rhombohedral Cd3Mg2Se5 in R3m, rhombohedral, +2.4% shear strain between [1-100] and [11-20] by HSE06 → calculated band gap 1.88 eV
GaAl4N2P3 in I-4m2 by rSCAN → calculated band gap 0.21 eV
LaGeSe3 in P21/c by HSE06 → calculated band gap 2.25 eV
rhombohedral K3GdBr3Cl3 in R3, rhombohedral by HSE06 → calculated band gap 5.98 eV
triclinic GeO2 in P1, triclinic by HSE06 → calculated band gap 5.69 eV [expt.: GeO2 (rutile, P42/mnm): band gap 4.68 eV]
tetragonal Ba2InO4 in I4/mmm, tetragonal by HSEsol → calculated band gap 0.00 eV
cubic Cs2PdF6 in Fm-3m, cubic by HSE06 → calculated band gap 4.57 eV
monoclinic K3AlTe3 in P2_1/c, monoclinic by r2SCAN+rVV10 → calculated band gap 2.57 eV
Sb4N6Se in Pnnm, at 2 GPa by r2SCAN+D4 → calculated band gap 0.00 eV
monoclinic Cu3CrF8 in C2, monoclinic by HSE06 → calculated band gap 0.07 eV
rhombohedral Pb3Sn2SeTe4 in R-3m, rhombohedral by SCAN → calculated band gap 0.40 eV
CaErInCl6 in P-31c by HSE06 (remark: 4f levels left out) → calculated band gap 4.53 eV
orthorhombic KAl2GeAs in Pnma, orthorhombic by HSE06 → calculated band gap 0.41 eV
tetragonal Y5Bi4S in I4/m, tetragonal by HSE03 → calculated band gap 0.00 eV
monoclinic Cs2LaTbS4 in P2/m, monoclinic by HSE06 (remark: 4f levels left out) → calculated band gap 3.13 eV
orthorhombic B5N3PAs in Imm2, orthorhombic by PBEsol → calculated band gap 0.17 eV